Calculated properties

compound & space group & system & functional & remark & result \\
\hline
Hf$_2$RhZn & Fm-3m & - & LAK & - & N(E) within ~0.2 eV of E$_F$ 0.776 states/eV per atom; average v$_F$ 4.156 10⁵ m/s \\
Ta$_2$Si & I4/mcm & (001) in-plane biaxial strain of +1.5% & DFT (PBEsol) & - & N(E) within ~0.2 eV of E$_F$ 0.561 states/eV per atom; E$_{strain}$ 8.727 meV per atom; average in-plane normal stress (+ tensile, − compressive) 6.008 GPa \\
layered perovskite Sr$_2$RuO$_4$ & I4/mmm & at 5 GPa & AM05 & - & N(E) within ~0.2 eV of E$_F$ 0.464 states/eV per atom \\
Hf$_2$RuRh & Fm-3m & - & r2SCAN+rVV10+SOC & - & N(E) within ~0.2 eV of E$_F$ 0.739 states/eV per atom; average v$_F$ 4.201 10⁵ m/s \\
Zn$_7$Rh$_2$ & P-31m & - & optB88-vdW & - & N(E) within ~0.2 eV of E$_F$ 0.602 states/eV per atom \\
monoclinic VTe$_2$ & - & - & DFT (LDA) & - & N(E) within ~0.2 eV of E$_F$ 0.607 states/eV per atom \\
Sc$_3$InO & Pm-3m & - & DFT (PBEsol) & - & N(E) within ~0.2 eV of E$_F$ 0.634 states/eV per atom; polycrystalline shear modulus in the Voigt-Reuss-Hill approximation 70.33 GPa; Young's modulus E in the Hill approximation 173.4 GPa; second-order elastic constant C$_{11}$ 196.5 GPa; second-order elastic constant C$_{12}$ 63.87 GPa; second-order elastic constant C$_{44}$ 73.14 GPa \\
Sr$_2$Mn$_2$OSe$_2$F$_2$ & I4/mmm & at 12 GPa & r2SCAN-L & doubtful & N(E) within ~0.2 eV of E$_F$ 0.193 states/eV per atom \\
Ga$_3$AlAsN$_3$ & Pm & - & rVV10 & - & N(E) within ~0.2 eV of E$_F$ 0.083 states/eV per atom \\
Ta$_5$Rh & Cmmm & +3% [100] uniaxial strain, lateral dimensions fixed & DFT (LDA) & doubtful: the average over energy may be far from the value at the Fermi level itself, and can even change the other way & N(E) within ~0.2 eV of E$_F$ 0.754 states/eV per atom \\
TiIrCo$_4$ & F-43m & +1.2% uniaxial strain parallel to [001] & MS-B86bl & doubtful & N(E) within ~0.2 eV of E$_F$ 0.923 states/eV per atom; spin polarization around the Fermi energy -49.20 %; highest spin magnetic moment among all atomic sites 1.656 μ_B \\
Nb$_5$Ge & P-62m & - & DFT (LDA) & - & N(E) within ~0.2 eV of E$_F$ 0.953 states/eV per atom \\